DFT results

With r²SCAN, we obtain for Cm2PN4 (space group Pnma) a M_tot of 13 μB per formula unit, a magnetization of 1.69 T and a DOS spin polarization at EF of 100 %.